DFT results

With r²SCAN+U, we obtain for VB4O7 (space group #63) an electron m* (∥ a) of 7.8 mₑ and an effective mass of electrons along the crystallographic b axis of 8.9 mₑ.